First-principles data

| compound | space group | method | result | expt. |
|---|---|---|---|---|
| melilite-type MnSr$_2$Ge$_2$O$_7$ | - | r2SCAN | calculated density 4.44 g/cm3; formation energy with respect to competing phases 2 meV atom⁻¹; cohesive energy (E$_{coh}$) 5.29 eV atom⁻¹ | - |
| SnPdS$_2$ | C2/c, no. 15 | r2SCAN+rVV10 | calculated density 5.17 g/cm3; formation energy with respect to competing phases 172 meV atom⁻¹; cohesive energy (E$_{coh}$) 3.87 eV atom⁻¹ | - |
| Bi$_2$PbZr$_5$ | Ama2, no. 40 | r2SCAN | calculated density 9.46 g/cm3; formation energy with respect to competing phases 16 meV atom⁻¹; cohesive energy (E$_{coh}$) 4.88 eV atom⁻¹; N(E$_F$) 0.64 per eV per atom | - |
| ZnMnCrO4 | C2/c | r2SCAN | calculated density 5.37 g/cm3; formation energy with respect to competing phases 11 meV atom⁻¹; cohesive energy (E$_{coh}$) 4.92 eV atom⁻¹ | ZnMnCrO4 (I41/amd): density 5180 kg/m³ |
| V$_4$MgO$_5$ | C2/m, no. 12 | r2SCAN+U | calculated density 5.14 g/cm3; formation energy with respect to competing phases 13 meV atom⁻¹ | - |
| Al$_2$ZnSiP$_4$ | P222$_1$, no. 17 | r2SCAN+rVV10 | calculated density 2.87 g/cm3; formation energy with respect to competing phases 16 meV atom⁻¹; cohesive energy (E$_{coh}$) 4.07 eV atom⁻¹ | - |
| PbRhLu | P$\bar{6}$2m, no. 189 | r2SCAN | calculated density 12.85 g/cm3; formation energy with respect to competing phases -21 meV atom⁻¹; cohesive energy (E$_{coh}$) 4.90 eV atom⁻¹; N(E$_F$) 0.56 per eV per atom | - |
| Ni$_2$RbS$_2$ | I4/mmm, no. 139 | r2SCAN | calculated density 4.64 g/cm3; formation energy with respect to competing phases 55 meV atom⁻¹; cohesive energy (E$_{coh}$) 3.93 eV atom⁻¹; N(E$_F$) 0.55 per eV per atom | - |